DFT results

With r²SCAN with spin–orbit coupling, we obtain for mobile electrons in davanite (K2TiSi6O15) (remark: The electrons are so heavy that they may hop rather than move in bands, which the calculation assumes) a Seebeck coefficient at 600 K (doping 1e+18 per cm³) of -792 μV/K, a Seebeck coefficient at 600 K (doping 1e+19 per cm³) of -594 μV/K, a Seebeck coefficient at 600 K (doping 1e+20 per cm³) of -395 μV/K and a Seebeck coefficient at 600 K (doping 1e+21 per cm³) of -195 μV/K.

Calculations on mobile electrons in MgPdF6 in R-3, No. 148 with HSE06 with spin–orbit coupling (remark: The electrons are so heavy that they may hop rather than move in bands, which the calculation assumes) yield a Seebeck coefficient at 600 K (doping 1e+18 per cm³) of -842 μV/K, a Seebeck coefficient at 600 K (doping 1e+19 per cm³) of -644 μV/K, a Seebeck coefficient at 600 K (doping 1e+20 per cm³) of -446 μV/K and a Seebeck coefficient at 600 K (doping 1e+21 per cm³) of -247 μV/K.